{"compound": "ScYN2 (scandium yttrium nitride)", "space_group": "P4/mmm", "method": "r²SCAN", "unit cell volume (Z = 1) [Å³]": 52.41, "volume per atom [Å³]": 13.10}